Q: What does PET-MAD-S 1.6 (machine-learned potential) give for Hf₃Si₃N₈ in C2?
A: The unit cell volume (Z = 2) is 325.9 Å³ and the volume per atom is 11.64 Å³.